Crystal; Space group; Case; measured; Theory; Result
Sc3ZnN; Imma; -; -; r2SCAN meta-GGA; "plasma energy 0.82 eV; Fermi-surface rms average of vF 2.11 ×10⁵ m/s; ρ·λ 164 ×10⁻¹⁶ Ω m²; plasma frequency along the direction where it is lowest 0.65 eV; largest principal plasma frequency 0.97 eV; ρλ product along the best axis 128 ×10⁻¹⁶ Ω m²"
Cr2Mn4GeSiC2; Amm2, orthorhombic; -; -; r2SCAN meta-GGA; "G-modulus 98 GPa; elastic modulus 237 GPa"
BaAg2(011)/PtGe2(010) junction; -; -; -; r²SCAN+rVV10; "work of separation per unit area 1.54 J m⁻²; smallest cross-interface atomic separation 2.66 Å; ΔΦ (BaAg2 relative to PtGe2) -2.37 eV"
CaSiP2; I-42d, tetragonal; -; -; r²SCAN with spin–orbit coupling; "SOC-induced valence-band spin splitting 0.00 meV; SOC-induced conduction-band spin splitting 3 meV"
Tutton's salt Tl2Fe(SO4)2·6H2O; -; -; refractive index = 1.6162 (at 589 nm, greatest principal value), size of the birefringence = 0.0233 (monoclinic Tutton's salt, single crystal, at 589 nm); r²SCAN+U shifted to the HSE06 gap; "refractive index in the long-wavelength limit 1.65; high-frequency dielectric constant 2.74; index of refraction n for 589 nm light 1.68; long-wavelength birefringence 0.014; birefringence at 589 nm 0.015; Abbe number 43"
YAu9Zn3; C2/m, monoclinic; -; -; r2SCAN meta-GGA; "interband imaginary permittivity ε″ at 3 eV 7.5; interband imaginary permittivity ε″ at 5 eV 5.1"
K2Pd(SO4)2; P-1, triclinic; temperature: 300 K; -; r2SCAN meta-GGA; median phonon group velocity (heat-carrying modes, minimum-κ direction) 1.2 km s⁻¹
CsSb2F7; C2/c; -; -; r2SCAN meta-GGA; "electron effective mass mn* (density of states) 6.7 m0; CB effective density of states at 300 K 4.4e+20 cm⁻³; energy separation between the two lowest conduction bands 0.00 eV; hole effective mass mh* 5.9 m0; effective hole mass for density of states calculations 5.4 m0; hole effective density of states (Nv) at 300 K 3.2e+20 cm⁻³"
Cr6Al2GaB6; C2/m, monoclinic; (100) biaxial strain, ε = +2%; -; PET-MAD-S 1.6 (machine-learned potential); "total energy per atom referenced to zero strain 10.78 meV atom⁻¹; average in-plane stress (tensile positive) 8.919 GPa"
TlMnAuS2; Cmme, orthorhombic; -; -; r2SCAN meta-GGA; unsigned on-site spin magnetic moment (Mn, w/ SOC) 4.00 μ_B
Mg2YAg; F-43m, cubic; -; -; DFT (PBEsol); lowest zone-center optical phonon frequency (negative if imaginary) 104.6 1/cm
difluorochlorine(III) hexafluoroarsenate; C2/c, monoclinic; -; (ClF2)(AsF6) (monoclinic): density = 2.874 g/cm³ (single crystal, X-ray density, single-crystal X-ray diffraction); r²SCAN+rVV10; "E_above_hull 0.0 meV atom⁻¹; cohesion energy 2.84 eV/atom; theoretical density 3.15 g/cm3"
BaWN3; P1, triclinic; -; -; r²SCAN shifted to the HSE06 gap; "refractive index in the long-wavelength limit 2.65; high-frequency dielectric constant 7.04; index of refraction n for 589 nm light 2.95; long-wavelength birefringence 0.398; birefringence at 589 nm 0.564; absorption threshold for vertical transitions at α = 1 μm⁻¹ 2.59 eV"
KNaO; P4/nmm, tetragonal; n-type conduction; -; HSE06 with spin–orbit coupling; "Seebeck coefficient at 300 K and a carrier concentration of 1e+18 cm⁻³ -370 μV K⁻¹; Seebeck coefficient at 300 K and a carrier concentration of 1e+19 cm⁻³ -182 μV K⁻¹; Seebeck coefficient at 300 K and a carrier concentration of 1e+20 cm⁻³ -53 μV K⁻¹"
Fe(SO4)2; C2/m, monoclinic; -; -; r²SCAN with spin–orbit coupling; "magneto-crystalline anisotropy energy density K_MCA 0.95 MJ/m³; E_MAE 0.82 meV per magnetic atom"
TiFe2P2; P-3m1, trigonal; -; -; r2SCAN meta-GGA; net magnetic moment μ 0.00 μB/atom
Li2LaGaSe4; I-42m; -; -; HSE06 hybrid DFT; net magnetic moment μ 0.00 μB/atom
YMgSi; Pnma, orthorhombic; -; -; r2SCAN meta-GGA; "Y 4d projected DOS at the Fermi level (states/eV per Y atom) 1.06; Si 3p projected DOS at the Fermi level (states/eV per Si atom) 0.13"
A15 Zr3Au; Pm-3n; +3% biaxial strain in the (111) plane; -; DFT (PBEsol); "density of electronic states g(E) within roughly 0.2 eV on either side of the Fermi level 1.048 states/eV per atom; average in-plane stress (tensile positive) 4.523 GPa"
C12H11FO4S; P-1, triclinic; -; -; r²SCAN+rVV10; "E_above_hull 271 meV atom⁻¹; cohesion energy 4.92 eV/atom; theoretical density 1.51 g/cm3"
MnScInTe3; Cmcm, orthorhombic; -; -; r²SCAN+rVV10; "n(Mn 3d) per atom summed over filled states 5.5; normalized first moment of the occupied Mn 3d projected density of states about the VBM -3.34 eV; n(Sc 3d) per atom summed over filled states 1.7; normalized first moment of the occupied Sc 3d projected density of states about the VBM -2.34 eV; n(In 5s) per atom summed over filled states 1.9; normalized first moment of the occupied In 5s projected density of states about the VBM -3.58 eV"
FeIr7(110); Fm-3m, cubic; half a layer of Ir termination above FeIr3; -; r2SCAN meta-GGA; surface energy per unit area 2.90 J m⁻²
LaAl2B28; P1, triclinic; -; -; r²SCAN shifted to the HSE06 gap; "calculated absorption onset energy minus bandgap 0.21 eV; absorption threshold for vertical transitions at α = 10 μm⁻¹ 0.98 eV; coefficient of direct absorption for 589 nm light 9.4 per μm; ideal solar conversion efficiency of a 0.5 micron thick PV cell without phonon-assisted absorption 3.8 %"
phase A (Mg7Si2O8(OH)6); -; -; density = 2.96 g/cm³ (phase A); r2SCAN meta-GGA; "E_above_hull 0.0 meV atom⁻¹; cohesion energy 5.05 eV/atom; theoretical density 2.98 g/cm3"